Q: What does r2SCAN give for LiGdO2 [P21/m]?
A: The total spin moment is 0.00 μB per formula unit.

Task: estimate the r²SCAN+rVV10 result for triclinic NbSeO4 [P1, no. 1].
Answer: magnetic moment 0.00 μB/formula unit

Task: estimate the HSE06 result for monoclinic Fe4Co4SiGe3 [Pm, no. 6] (remark: another spin order may be lower).
Answer: magnetic moment 15.77 μB/formula unit

Task: estimate the r²SCAN+U result for double perovskite NiMnSc2O6.
Answer: total spin moment per formula unit 5.0 μB

Task: estimate the HSE06+D3 result for orthorhombic tin(II) selenide [Pnma, no. 62].
Answer: magnetic moment 0.00 μB/formula unit

Task: estimate the revTPSS result for Fe2InSe2 [I4/mmm] (remark: another spin order may be lower).
Answer: total magnetization per formula unit 5.70 μB

Task: estimate the r2SCAN result for LiTl2Pu3O12 [R-3m].
Answer: net moment 1.00 μB/formula unit

Task: estimate the r2SCAN result for rhombohedral CaGa2As2 [R-3m, no. 166].
Answer: total spin moment 0.00 μB/formula unit